Computed values

## ScTaN$_2$O in #46
HSE06 hybrid DFT results
calculated band gap E$_g$: 1.9 eV

## CoPtTaO$_6$ in #102
HSE06 hybrid DFT results
calculated band gap E$_g$: 2.6 eV

## YAg$_2$Cl$_5$ in #15
HSE06 hybrid DFT results
calculated band gap E$_g$: 4.2 eV

## Cs$_2$KThAt$_6$ in #123
HSE06 hybrid DFT results
calculated band gap E$_g$: 0.0 eV

## SrAl2Ge2 in P63/mmc
r2SCAN meta-GGA results
calculated band gap E$_g$: 0.0 eV

## Sc$_2$Co$_3$Ir$_3$B$_4$ in #191, 1/1 superlattice
r2SCAN meta-GGA results
calculated band gap E$_g$: 0.0 eV

## C6I6 in P21/c
r2SCAN+D4+SOC results
calculated band gap E$_g$: 1.3 eV

## Hg$_2$TeSe in #31
HSE06 hybrid DFT results
calculated band gap E$_g$: 1.1 eV

## Bi2ZnTiO6 in P4mm
HSE06 hybrid DFT results
calculated band gap E$_g$: 2.2 eV

## VWO$_4$ in #60
HSE06 hybrid DFT results
calculated band gap E$_g$: 1.2 eV

## Y6BiSb5 in C2/m
r2SCAN+rVV10 results
calculated band gap E$_g$: 0.0 eV

## Ti4ZnInO2 in P-6m2, +2.4% biaxial strain in the (10-10) plane
HISS results
calculated band gap E$_g$: 0.0 eV

## Cs$_3$Th$_2$PuSe$_6$ in #12
HSE06 hybrid DFT results
calculated band gap E$_g$: 0.0 eV

## Au3AgZn4 in R-3m
HSE03 results
calculated band gap E$_g$: 0.0 eV

## SnGe$_2$Si in #122
HSE06 hybrid DFT results
calculated band gap E$_g$: 1.0 eV

## AgSe$_2$ in #205
r2SCAN meta-GGA results
calculated band gap E$_g$: 0.0 eV